Calculated properties

[r²SCAN+rVV10] Hf₂ZrN₄ (Pnma): unit cell volume (Z = 4) = 339.9 Å³, volume per atom = 12.14 Å³
[r2SCAN] Nb₂CN (P6₃/mmc): unit cell volume (Z = 4) = 178.2 Å³, volume per atom = 11.14 Å³